1. HfSbTe (space group Immm): DFT-r2SCAN shear modulus G 54 GPa, E 132 GPa
2. Cd2Zn3S2Te3 (space group R3m), (11-20) face, film thickness 4.2 Å: HISS CBM depth below vacuum 2.98 eV